At the r2SCAN+SOC level, Sc4Au4Cu3Ag in I4mm, No. 107 shows a unit-cell volume of 408.2 Å³ and a number of atoms in the cell of 24.
At the SevenNet-l3i5 (machine-learned potential) level, Co3P in I-4, No. 82 shows a unit-cell volume of 346.5 Å³, a number of atoms in the cell of 32 and a volume per atom of 10.83 Å³.